{"formula": "ZnGa2O4", "sg": "No. 74", "case": "point defect Zn_Ga, at (0, 0.25, 0.63), Wyckoff 4e, for the growth condition that minimizes the defect's E_f", "xc": "r2SCAN with HSE06 band edges", "remark": "further charges may be stable", "formation energy with Fermi level in mid gap [eV]": 0.62}
{"formula": "ZnSe2O5", "sg": "No. 60", "case": "point defect Zn_i, atomic chemical potentials pinned by the products of host decomposition", "xc": "r2SCAN with HSE06 band edges", "remark": "further charges may be stable", "formation energy with Fermi level in mid gap [eV]": 3.42}
{"formula": "Zn4BeS5", "sg": "No. 119", "case": "point defect S_i, defect formation energy minimized over growth conditions", "xc": "r2SCAN with HSE06 band edges", "formation energy with Fermi level in mid gap [eV]": 2.64}
{"formula": "MgHf2O5", "sg": "No. 63", "case": "point defect Mg_i, defect formation energy minimized over growth conditions", "xc": "r2SCAN with HSE06 band edges", "remark": "further charges may be stable", "formation energy with Fermi level in mid gap [eV]": -1.67}
{"formula": "MgZnTeSe", "sg": "No. 160", "case": "point defect Li_Mg, defect formation energy minimized over growth conditions", "xc": "r2SCAN+rVV10 with HSE06 band edges", "formation energy with Fermi level in mid gap [eV]": -0.27}
{"formula": "FeAl3", "sg": "No. 136", "case": "point defect V_Al, Wyckoff position 4c at (0, 0.5, 0), growth conditions giving the defect its lowest formation energy", "xc": "r2SCAN with HSE06 band edges", "remark": "further charges may be stable", "formation energy with Fermi level in mid gap [eV]": 2.72}
{"formula": "α-Li3AlF6", "case": "point defect O_F, 4a site at x = 0.01, y = 0.41, z = 0.66, growth conditions giving the lowest defect formation energy", "xc": "r2SCAN with HSE06 band edges", "formation energy with Fermi level in mid gap [eV]": 1.16}
{"formula": "Nb2Se9", "sg": "No. 2", "case": "point defect Sb_Se, most favourable growth environment for this defect, position 2i, (x, y, z) = (0.08, 0.84, 0.17)", "xc": "r2SCAN+rVV10 with HSE06 band edges", "remark": "further charges may be stable", "formation energy with Fermi level in mid gap [eV]": 1.64}